Compound & Symmetry & Theory & Result \\
\hline
Pt3Si & Pnma & PBEsol & conventional cell volume 233.6 Å³; number of atoms in the cell 16 \\
Br2KNa & R-3m & PBE & conventional cell volume (hexagonal axes) 387.5 Å³; number of formula units Z 3 \\